Computed values

| Formula | Symmetry | Case | Theory | S at carrier concentration 1e+18 cm⁻³ and T = 600 K [μV/K] | S at carrier concentration 1e+19 cm⁻³ and T = 600 K [μV/K] | S at carrier concentration 1e+20 cm⁻³ and T = 600 K [μV/K] | S at carrier concentration 1e+21 cm⁻³ and T = 600 K [μV/K] |
|---|---|---|---|---|---|---|---|
| F₆GeSn₂ | P1̄, #2 | hole transport | r2SCAN with spin–orbit coupling | 712 | 513 | 315 | 122 |